DFT (PBEsol) gives RuCo7 in Pmmm a unit-cell volume (Z = 1) of 86.29 Å³.